DFT results

According to r²SCAN, intermetallic Zr5Ti (space group P-62m) has a G of 41.7 GPa, a Young's modulus E of 109 GPa, a Poisson ratio of 0.31, a mass per unit volume of 6.21 g/cm^3, a modulus of hydrostatic compression of 97.1 GPa and a universal anisotropy index A^U of 0.05.